[r2SCAN] MnFeZn2 (I4/mmm): K0 = 116 GPa
[r2SCAN] As2FeTi6 (P-62m): K0 = 141 GPa
[r2SCAN] Ca2Ru5B4 (Fmmm): K0 = 169 GPa
[r2SCAN] C3Hf3N2Nb2 (I4/mmm): K0 = 276 GPa
[r2SCAN] AlCa2MnS5 (Cmc2_1): K0 = 51 GPa
[PBEsol] AgCu2O6ScY2 (C2): K0 = 129 GPa
[r2SCAN] B4CaFe (Pbam): K0 = 182 GPa
[r2SCAN] Ca8In2Rh (C2/m): K0 = 29 GPa
[PBEsol] NbPdTa10 (P4/mmm): K0 = 210 GPa
[r2SCAN] NSc2Te (R-3m): K0 = 115 GPa
[vdW-DF-cx] Be2C (Fm-3m): K0 = 197 GPa
[r²SCAN+rVV10] AuBaSb3 (P2_1/m): K0 = 52 GPa
[r2SCAN] Ir2InSi2 (I4/mmm): K0 = 166 GPa
[PET-OMat-S (machine-learned potential)] N2ScY (Pmm2): K0 = 170 GPa
[vdW-DF2] NaI (Fm-3m): K0 = 16 GPa [expt.: bulk modulus 14.9 GPa (single crystal, 298 K, from measured single-crystal elastic constants)]
[PBEsol] AgAuGa2Te4 (P1): K0 = 24 GPa
[r2SCAN] LaNi2Al (P63/mmc): K0 = 87 GPa
[r2SCAN] HfN4Ti4 (I4/m): K0 = 246 GPa
[MEAM (force field)] Cr4Fe (I4/m): K0 = 190 GPa
[r2SCAN] Mn23Si6 (Fm-3m), at 1.5 GPa (remark: doubtful): K0 = 98 GPa
[r²SCAN+rVV10] Ca3N (P63/mcm): K0 = 28 GPa
[r2SCAN] CoFe3N (P4/mmm): K0 = 199 GPa
[r2SCAN] Al8CaMn4 (I4/mmm): K0 = 82 GPa
[r2SCAN] As12Co3Ni (R-3): K0 = 117 GPa